DFT results

When tetragonal Li2Tl2SiO4 (space group I-42m) (wavelength: 1064) is calculated with at 1064 nm, r2SCAN carried to HSE06's gap by Miller's rule, the maximum phase-matched d_eff at 1064 nm is 6.47 pm/V, the phase-matched second-harmonic figure of merit d_eff²/n³ at a fundamental wavelength of 1064 nm is 5.53 pm²/V², the powder SHG coefficient at 1064 nm is 7.78 pm/V and the maximum SHG coefficient d for parallel pump and harmonic polarizations at 1064 nm is 10.64 pm/V.

When tetragonal CaTiN2 (space group I-42d) (wavelength: 1064) is calculated with at 1064 nm, r2SCAN carried to HSE06's gap by Miller's rule, the maximum phase-matched d_eff at 1064 nm is 0.00 pm/V, the phase-matched second-harmonic figure of merit d_eff²/n³ at a fundamental wavelength of 1064 nm is 0.00 pm²/V², the powder SHG coefficient at 1064 nm is 15.99 pm/V and the maximum SHG coefficient d for parallel pump and harmonic polarizations at 1064 nm is 21.85 pm/V.

We ran at 1064 nm, r2SCAN carried to HSE06's gap by Miller's rule on CaPbTi2O6 (space group Amm2) (wavelength: 1064) and found that its maximum phase-matched d_eff at 1064 nm is 11.47 pm/V, its phase-matched second-harmonic figure of merit d_eff²/n³ at a fundamental wavelength of 1064 nm is 12.36 pm²/V², its powder SHG coefficient at 1064 nm is 12.02 pm/V and its maximum SHG coefficient d for parallel pump and harmonic polarizations at 1064 nm is 15.20 pm/V.

We ran at 1064 nm, r2SCAN carried to HSE06's gap by Miller's rule on trigonal PbB2O3F2 (space group P31m) (wavelength: 1064) and found that its maximum phase-matched d_eff at 1064 nm is 0.00 pm/V, its phase-matched second-harmonic figure of merit d_eff²/n³ at a fundamental wavelength of 1064 nm is 0.00 pm²/V², its powder SHG coefficient at 1064 nm is 1.47 pm/V and its maximum SHG coefficient d for parallel pump and harmonic polarizations at 1064 nm is 1.80 pm/V.